{"formula": "chalcopyrite silver aluminum sulfide", "xc": "B3LYP", "conventional cell volume (Z = 4) [Å³]": 357.1}
{"formula": "Co5Al4Ge", "sg": "R-3m", "xc": "r2SCAN", "unit-cell volume (hexagonal axes, Z = 3) [Å³]": 343.8, "volume per atom [Å³]": 11.46}